Calculated properties

We ran r2SCAN+rVV10 on Ag3TeS4 (space group I-42m, #121) and found that its E above hull is 143 meV per atom, its atomization energy per atom is 2.99 eV atom⁻¹, its DOS at EF is 0.42 per eV per atom, its Sommerfeld constant without mass enhancement is 7.92 mJ/(mol K²), its mass density is 4.97 g/cm3 and its formation enthalpy with spin-orbit coupling is 0.060 eV atom⁻¹.